Calculated properties

PBEsol+DMFT gives InCr$_3$ [Pm$\bar{3}$n] an electronic heat capacity coefficient γ of 12.016 mJ/(mol K²).

PBEsol+DMFT predicts that Al$_3$PtTiTa [P$\bar{6}$m2] has an electronic heat capacity coefficient γ of 12.018 mJ/(mol K²).

PBEsol+DMFT gives IrGaV$_6$ [F4$_1$32] (2:2 superlattice) an electronic heat capacity coefficient γ of 24.888 mJ/(mol K²).

PBEsol+DMFT predicts that Ti2FeCoSb2 [I-42d] has an electronic heat capacity coefficient γ of 30.972 mJ/(mol K²).

PBEsol+DMFT predicts that NiCu$_2$SiSe$_4$ [Pmn2$_1$] has an electronic heat capacity coefficient γ of 25.944 mJ/(mol K²).

PBEsol+DMFT predicts that PdTi [P4/nmm] has an electronic heat capacity coefficient γ of 4.276 mJ/(mol K²).

PBEsol+DMFT predicts that AlAg$_2$Ti [P4/mmm] has an electronic heat capacity coefficient γ of 12.796 mJ/(mol K²).

PBEsol+DMFT predicts that Mn$_5$PtCoFe [Pmm2] (at the lattice parameters of FeCoPtNi$_5$) has an electronic heat capacity coefficient γ of 89.44 mJ/(mol K²).